Calculated properties

Task: estimate the r2SCAN result for RaLaY4O8 in Pmn2_1, no. 31.
Answer: unit-cell volume (Z = 2) 429.2 Å³

Q: What does r2SCAN give for copper(I) tetrabromoaluminate in I-4, no. 82?
A: The unit-cell volume is 355.3 Å³ and the number of atoms in the cell is 12.

Task: estimate the HSE06 result for La3AlO6 in Cmc2_1, no. 36.
Answer: unit-cell volume 618.8 Å³ and number of atoms in the cell 40

Q: What does r2SCAN+rVV10 give for SnS2 in P-3c1?
A: The unit-cell volume is 1023 Å³ and the number of formula units Z is 14.